Computed values

## trigonal Fe9Al2Zn [P-3m1]
r2SCAN meta-GGA results
volume of the conventional unit cell (12 atoms): 144.9 Å³
volume per atom: 12.08 Å³

## tetragonal La2Ir3CuZn4 [P-4m2]
DFT (PBEsol) results
unit-cell volume (10 atoms): 179.4 Å³